Within PBEsol+DMFT, V3C2N (Immm, No. 71) (+1% biaxial strain in the (001) plane) is found to have a Sommerfeld coefficient of 12.120 mJ/(mol K²). Within PBEsol+DMFT, VCoAs (001) (Pnma, No. 62) (3.4 Å film) is found to have a Sommerfeld coefficient of 17.280 mJ/(mol K²). Within PBEsol+DMFT, VCr2Pd (Ama2, No. 40) is found to have a Sommerfeld coefficient of 25.208 mJ/(mol K²). Ir4Ni (R-3m, No. 166) was studied in PBEsol+DMFT, where its Sommerfeld coefficient equals 15.700 mJ/(mol K²).